First-principles data

Crystal; Space group; Theory; Electronic density of states at the Fermi level N(EF) [per eV per atom]
NbNiRhIn; No. 216; r2SCAN; 0.78
LiTi2CoIr2Al2; No. 115; r2SCAN; 0.59
NiSc3I3; No. 11; r²SCAN+rVV10; 0.35
CuHf4S8; No. 216; r2SCAN; 0.25
Ba2Pd4In3Bi; No. 115; r2SCAN; 0.42
Rh5Sn; No. 12; r2SCAN; 1.25
Zr4NiCuP2; No. 6; r2SCAN; 0.65
La2Ni4As3P; P-4m2; r2SCAN; 0.40
Y2Pd6P3; No. 189; r2SCAN; 0.40
Ba3Cu4Al4; No. 217; r2SCAN; 1.07
Sc2Pd3Au3; R32; r2SCAN; 0.51
Ag3Au3In; P63/m; r2SCAN; 0.25